- BaSrSn (Pnma, #62): DFT (r2SCAN) E_hull 0.0 meV atom⁻¹, energy of cohesion 3.16 eV/atom, mass per unit volume 4.58 g/cm3, spin-orbit-corrected formation energy per atom -0.793 eV/atom
- Ac₂CdZrO₆ (P2₁/c, #14): DFT (r2SCAN) E_hull 0.0 meV atom⁻¹, energy of cohesion 6.32 eV/atom, mass per unit volume 8.27 g/cm3, spin-orbit-corrected formation energy per atom -3.235 eV/atom
- C₁₅H₁₉NO₂ (P1̄, #2): r2SCAN+rVV10 E_hull 165 meV atom⁻¹, energy of cohesion 4.76 eV/atom, mass per unit volume 1.41 g/cm3
- GeI₃Br (Pmn2₁, #31): r2SCAN+rVV10 E_hull 19 meV atom⁻¹, energy of cohesion 2.35 eV/atom, mass per unit volume 4.28 g/cm3, spin-orbit-corrected formation energy per atom -0.368 eV/atom
- half-Heusler ErPdSb: DFT (r2SCAN) (remark: 4f levels left out) E_hull 0.0 meV atom⁻¹, mass per unit volume 9.49 g/cm3, spin-orbit-corrected formation energy per atom -1.246 eV/atom
- NaBaCr₂F₉ (P2₁/c, #14): r2SCAN+U E_hull 0.0 meV atom⁻¹, mass per unit volume 4.24 g/cm3
- RbCoHfS3 (P21/m): DFT (r2SCAN) E_hull 0.0 meV atom⁻¹, energy of cohesion 4.88 eV/atom, mass per unit volume 5.00 g/cm3, spin-orbit-corrected formation energy per atom -1.431 eV/atom
- Rb₂BaPuF₈ (I4̄m2, #119): DFT (r2SCAN) E_hull 1 meV atom⁻¹, energy of cohesion 4.87 eV/atom, mass per unit volume 5.22 g/cm3, spin-orbit-corrected formation energy per atom -3.734 eV/atom
- CsAgPaTe3 (P21/m): r2SCAN+rVV10 E_hull 3 meV atom⁻¹, energy of cohesion 4.04 eV/atom, mass per unit volume 6.25 g/cm3, spin-orbit-corrected formation energy per atom -0.983 eV/atom
- Ba₃Co₂O₈ (R3̄m, #166): r2SCAN+U E_hull 132 meV atom⁻¹, mass per unit volume 5.47 g/cm3
- Cs3Rb2VF9 (P-1): r2SCAN+U E_hull 33 meV atom⁻¹, mass per unit volume 4.02 g/cm3
- CsMn(SeO₄)₂ (C2/m, #12): DFT (r2SCAN) E_hull 30 meV atom⁻¹, energy of cohesion 3.87 eV/atom, mass per unit volume 3.83 g/cm3
- Cs₃K₂AgBi₂ (R3̄m, #166): r2SCAN+rVV10 E_hull 0.0 meV atom⁻¹, energy of cohesion 2.06 eV/atom, mass per unit volume 4.93 g/cm3, spin-orbit-corrected formation energy per atom -0.493 eV/atom
- CsCdAsO₄ (R3̄, #148): DFT (r2SCAN) E_hull 0.0 meV atom⁻¹, energy of cohesion 3.92 eV/atom, mass per unit volume 4.84 g/cm3
- Ca₂InMoO₆ (P2₁/c, #14): r2SCAN+U E_hull 20 meV atom⁻¹, mass per unit volume 5.20 g/cm3
- Cs₂TlRuOF₅ (I4mm, #107): DFT (r2SCAN) E_hull 16 meV atom⁻¹, energy of cohesion 3.99 eV/atom, mass per unit volume 5.71 g/cm3, spin-orbit-corrected formation energy per atom -2.271 eV/atom